DFT results

gray Se, interstitial H
functional: r2SCAN+rVV10 with HSE06 band edges
trap level Et − Ev (+1/0): 0.67 eV
trap depth Ec − Et (+1/0): 0.90 eV
trap level Et − Ev (0/-1): 0.77 eV
trap depth Ec − Et (0/-1): 0.80 eV

Ba2ScSbO6 in Fm-3m, Ba on Sc's site
functional: r2SCAN with HSE06 band edges
remark: further charges may be stable
trap level Et − Ev (0/-1): 0.91 eV
trap depth Ec − Et (0/-1): 4.44 eV

Bi2O13P4 in No. 15, Mg on the Bi site
functional: HSE06
remark: further charges may be stable
trap level Et − Ev (0/-1): 0.64 eV
trap depth Ec − Et (0/-1): 5.70 eV

CdS4Zn3 in No. 215, S antisite on the Cd site
functional: r2SCAN with HSE06 band edges
trap level Et − Ev (-1/-2): 2.00 eV
trap depth Ec − Et (-1/-2): 0.94 eV

c-BP, vacancy on the B sublattice
functional: r2SCAN with HSE06 band edges
remark: further charges may be stable
trap level Et − Ev (+1/0): 0.44 eV
trap depth Ec − Et (+1/0): 1.52 eV
trap level Et − Ev (0/-1): 1.03 eV
trap depth Ec − Et (0/-1): 0.94 eV
trap level Et − Ev (-1/-2): 1.81 eV
trap depth Ec − Et (-1/-2): 0.15 eV

CuInMg2S4 in No. 121, Mg antisite on the In site
functional: HSE06
remark: further charges may be stable
trap level Et − Ev (0/-1): 0.48 eV
trap depth Ec − Et (0/-1): 1.92 eV

Mg3WO6 in R-3, C on O's site, site 18f at 0.02 0.19 0.89
functional: HSE06
remark: further charges may be stable
trap level Et − Ev (+4/+1): 3.01 eV
trap depth Ec − Et (+4/+1): 1.79 eV
trap level Et − Ev (+1/0): 3.33 eV
trap depth Ec − Et (+1/0): 1.48 eV
trap level Et − Ev (0/-2): 3.46 eV
trap depth Ec − Et (0/-2): 1.35 eV

TlTaS3 in Pnma, S on Tl's site
functional: r2SCAN with HSE06 band edges
remark: further charges may be stable
trap level Et − Ev (+3/+2): 0.32 eV
trap depth Ec − Et (+3/+2): 0.77 eV
trap level Et − Ev (+2/+1): 0.42 eV
trap depth Ec − Et (+2/+1): 0.67 eV

DyRbS2 in No. 166, vacancy on the S sublattice
functional: r2SCAN+rVV10 with HSE06 band edges
remark: further charges may be stable; 4f levels left out
trap level Et − Ev (+2/+1): 1.77 eV
trap depth Ec − Et (+2/+1): 1.43 eV
trap level Et − Ev (+1/0): 2.84 eV
trap depth Ec − Et (+1/0): 0.36 eV

ZnIn2SnP4 in I-42m, In on Zn's site
functional: DD-RSH-CAM
trap level Et − Ev (+1/0): 1.52 eV
trap depth Ec − Et (+1/0): 0.00 eV

BaGeSiS4 in P21/m, Pm on Ge's site
functional: r2SCAN+rVV10 with HSE06 band edges
remark: 4f levels left out
trap level Et − Ev (+1/0): 2.66 eV
trap depth Ec − Et (+1/0): 0.74 eV

BaCuSe3Y in No. 63, Ba antisite on the Y site
functional: HSE06
trap level Et − Ev (0/-1): 0.04 eV
trap depth Ec − Et (0/-1): 1.74 eV